Simulation summary

When ordered CdTe₀.₅Se₀.₅(100) (space group #115) (top layer half a plane of CdTe, then CdSe) is calculated with r2SCAN+rVV10, the shift of the outer Cd atoms toward the vacuum, relative to the slab midplane is -0.69 Å and the shift of the outer Te atoms toward the vacuum, relative to the slab midplane is 0.32 Å.
We ran r²SCAN on Ba₃Zn₄Ge₄(010) (space group #71) (top layer Ba₃Zn₄Ge₄, then Ba₃Zn₄Ge₄) and found that its shift of the outer Ba atoms toward the vacuum, relative to the slab midplane is -0.09 Å.
We ran r2SCAN+rVV10 on the (10-10) surface of In2Te (space group P-3m1) (ending in In over Te) and found that its shift of the outer In atoms toward the vacuum, relative to the slab midplane is -0.06 Å.
When Mg₂ZrO₄(201̄) (space group #12) (top layer O, then Mg) is calculated with r²SCAN, the shift of the outer O atoms toward the vacuum, relative to the slab midplane is -0.06 Å.
When a (001)-oriented surface of strontium pyroantimonate (Sr₂Sb₂O₇) (space group #74) (top layer half a plane of O, then half a plane of Sr₂Sb₂, half a plane of O and O) is calculated with r²SCAN, the shift of the outer O atoms toward the vacuum, relative to the slab midplane is 0.11 Å.
When Bi₂Si₃O₉(0001) (space group #176) (top layer Bi, then 3 O) is calculated with r²SCAN, the shift of the outer Bi atoms toward the vacuum, relative to the slab midplane is -0.23 Å.
When NiPd₂Zn₃(103) (space group #123) (top layer NiPd₂Zn₃, then NiPd₂Zn₃) is calculated with r²SCAN, the shift of the outer Zn atoms toward the vacuum, relative to the slab midplane is 0.08 Å, the shift of the outer Pd atoms toward the vacuum, relative to the slab midplane is -0.07 Å and the shift of the outer Ni atoms toward the vacuum, relative to the slab midplane is -0.24 Å.
We ran r²SCAN on the (001) surface of LaNiGa (space group P21/c) (ending in Ni over LaGa) and found that its shift of the outer Ni atoms toward the vacuum, relative to the slab midplane is -0.17 Å.
We ran r²SCAN on SrNi₂B₂(110) (space group #63) (top layer 2 B, then SrNi₂) and found that its shift of the outer B atoms toward the vacuum, relative to the slab midplane is -0.11 Å.
We ran r2SCAN+rVV10 on a (010)-oriented surface of germanium(II) oxide (GeO) (space group #29) (top layer Ge, then O) and found that its shift of the outer Ge atoms toward the vacuum, relative to the slab midplane is 0.02 Å.
We ran r2SCAN+U on a (110)-oriented surface of strontium iron niobate (Sr₂FeNbO₆) (space group #225) (top layer half a plane of O, then Sr₂FeNbO₂) and found that its shift of the outer O atoms toward the vacuum, relative to the slab midplane is -0.11 Å.
We ran r2SCAN+rVV10 on the (110) surface of SrCaAuBi (space group F-43m) (ending in SrCaAuBi over SrCaAuBi) and found that its shift of the outer Sr atoms toward the vacuum, relative to the slab midplane is 0.11 Å, its shift of the outer Ca atoms toward the vacuum, relative to the slab midplane is -0.18 Å, its shift of the outer Au atoms toward the vacuum, relative to the slab midplane is -0.29 Å and its shift of the outer Bi atoms toward the vacuum, relative to the slab midplane is 0.17 Å.
When Li₄P₂O₈·4H₂O(001) (space group #14) (top layer H (out of OH), then O (out of OH), O, H, H, H, O, PO, LiO, O, 2 Li, O, LiO, PO, O, H, H, H, O, OH, OH and O) is calculated with r²SCAN, the shift of the outer H atoms toward the vacuum, relative to the slab midplane is 0.01 Å.
We ran r²SCAN on CsCl-type HoAu(100) (top layer half a plane of Au, then Ho) and found that its shift of the outer Au atoms toward the vacuum, relative to the slab midplane is -0.28 Å.
We ran r2SCAN+rVV10 on the (10-14) surface of SiAsTe3 (space group R-3) (ending in Te over AsTe and Si) and found that its shift of the outer Te atoms toward the vacuum, relative to the slab midplane is -0.02 Å.
We ran r²SCAN on a (100)-oriented surface of lanthanum copper oxyselenide (LaCuOSe) (space group #129) (top layer LaCuOSe, then LaCuOSe) and found that its shift of the outer La atoms toward the vacuum, relative to the slab midplane is -0.16 Å, its shift of the outer Cu atoms toward the vacuum, relative to the slab midplane is -0.60 Å, its shift of the outer O atoms toward the vacuum, relative to the slab midplane is 0.06 Å and its shift of the outer Se atoms toward the vacuum, relative to the slab midplane is 0.07 Å.